Calculated properties

berndtite (SnS2) [P-3m1], Ga_{Sn} by HSE06 (remark: further charges may be stable) → transition level ε(+/−) measured from the VBM 0.67 eV, transition level ε(+/−) measured down from the CBM 1.65 eV